First-principles data

[r2SCAN+rVV10] Sr-terminated orthorhombic perovskite-structured SrHfO₃(010) covered by Re(0001): spacing = 2.52 Å